Computed values

With HSE, we obtain for Pt3Rh3Mg4In2 (Pmma, orthorhombic) ((2+2) SL) a ΔEf of -0.8 eV atom⁻¹.
Calculations on Mg5C (R-3m) with optPBE-vdW yield a ΔEf of 0.2 eV atom⁻¹.
Calculations on YTiPtPd (F-43m, cubic) with MACE-MPA-0 (machine-learned potential) yield a ΔEf of -0.7 eV atom⁻¹.
With r²SCAN, we obtain for ordered Ge0.25Sn0.75Te0.25Se0.75 (Imma, orthorhombic) (Imma atomic arrangement with 42% mixed pairs) a ΔEf of -0.3 eV atom⁻¹.
With r²SCAN, we obtain for Hf4Fe5Al (P4/mmm, tetragonal) a ΔEf of -0.1 eV atom⁻¹.
Calculations on Rb3Dy2BiTe6 (C2/m) with r2SCAN+rVV10 yield a ΔEf of -1.3 eV atom⁻¹.
Calculations on LaAlN2 (Pna2_1, orthorhombic) with r²SCAN yield a ΔEf of -1.5 eV atom⁻¹.
Calculations on RuSi2 (Cmce) with r²SCAN yield a ΔEf of -0.6 eV atom⁻¹. Measurements on RuSi2 (phase not stated) find a formation enthalpy of -16 kcal/mol (298 K).
With GGA-PBEsol, we obtain for Lu2TiNbO7 (Cm) a ΔEf of -3.2 eV atom⁻¹.
With r²SCAN, we obtain for Pd4Cu3As2 (P-3m1) a ΔEf of -0.2 eV atom⁻¹.
Calculations on C15 TaCo2 with PET-OMATPES (a learned potential that was trained on r2SCAN), at its own relaxed structure and not DFT's yield a ΔEf of -0.1 eV atom⁻¹.
With HSE, we obtain for TaTiWMo (F-43m, cubic) (remark: doubtful: it includes the strain energy of another functional's geometry) a ΔEf of 0.0 eV atom⁻¹.
With r2SCAN+rVV10, we obtain for Ag2MnSiSe4 (I-42m) a ΔEf of -0.4 eV atom⁻¹.
With SevenNet-0 (machine-learned potential), we obtain for ordered Hf0.5Zr0.5O2 (Pc, monoclinic) a ΔEf of -3.5 eV atom⁻¹.
Calculations on C26H38N2 (P-1, triclinic) with r2SCAN+rVV10 yield a ΔEf of -0.1 eV atom⁻¹.
With r²SCAN, we obtain for NaGaSn2F8 (P-1, triclinic) a ΔEf of -2.6 eV atom⁻¹.
Calculations on C10H14GeN6O4 (C2/c, monoclinic) with r2SCAN+rVV10 yield a ΔEf of -0.2 eV atom⁻¹.
With MS-PBEl, we obtain for HfVSi2C4 (P3m1, trigonal) a ΔEf of 0.0 eV atom⁻¹.
With r²SCAN, we obtain for Zr3MnRu4 (P4/mmm, tetragonal) a ΔEf of -0.5 eV atom⁻¹.
Calculations on RaCd2P2 (I4/mmm, tetragonal) with GGA-PBEsol yield a ΔEf of -0.5 eV atom⁻¹.
With DFT-LDA, we obtain for BaGa2Te4 (Cccm, orthorhombic) (remark: doubtful: it includes the strain energy of another functional's geometry) a ΔEf of -0.7 eV atom⁻¹.
With r²SCAN, we obtain for La6C2NSe3 (C2/m, monoclinic) a ΔEf of -1.5 eV atom⁻¹.
With r2SCAN+rVV10, we obtain for Rb2ThTe3 (C2/m) a ΔEf of -1.5 eV atom⁻¹.
With r²SCAN, we obtain for NaYbP2S6 (P-1, triclinic) a ΔEf of -1.0 eV atom⁻¹.
With PET-OMat-S (machine-learned potential), we obtain for HgSnS2 (P4/mmm, tetragonal) (remark: doubtful: it includes the strain energy of another functional's geometry) a ΔEf of -0.2 eV atom⁻¹.
Calculations on VWO4 (Pmn2_1, orthorhombic) with DFT-LDA (remark: doubtful: it includes the strain energy of another functional's geometry) yield a ΔEf of -2.4 eV atom⁻¹.
Calculations on ordered Ge0.5Sn0.5S (Amm2, orthorhombic) with r2SCAN+rVV10 yield a ΔEf of -0.4 eV atom⁻¹.
Calculations on AsOBr (P4/nmm, tetragonal) with RPA@r2SCAN yield a ΔEf of -0.7 eV atom⁻¹.
With WC, we obtain for HfPdAg (I4mm) a ΔEf of -0.5 eV atom⁻¹.
With GGA-PBE, we obtain for brownmillerite Ca2Fe2O5 a ΔEf of -2.1 eV atom⁻¹. Measurements on it find a formation enthalpy of -511.3 kcal/mol (298 K).
With r²SCAN, we obtain for RbAlSiTe4 (I222, orthorhombic) a ΔEf of -0.6 eV atom⁻¹.
Calculations on PbF3 (Fm-3m, cubic) with HSE (remark: doubtful: it includes the strain energy of another functional's geometry) yield a ΔEf of -2.2 eV atom⁻¹.